Simulation summary

Compound & Symmetry & Functional & Energy above the hull (EAH) [meV atom⁻¹] & Cohesive energy [eV atom⁻¹] & DOS at the Fermi level [per eV per atom] & Bare electronic specific heat coefficient γ [mJ/(mol K²)] & ρ$_{calc}$ [g/cm³] \\
\hline
tetragonal VNi$_{14}$In & P4/mmm & r2SCAN meta-GGA & 59 & 4.54 & 1.04 & 39.2 & 9.18 \\